Task: estimate the r²SCAN result for Pd2CdIn5 [Amm2, No. 38].
Answer: unit cell volume 343.2 Å³, number of atoms in the cell 16 and volume per atom 21.45 Å³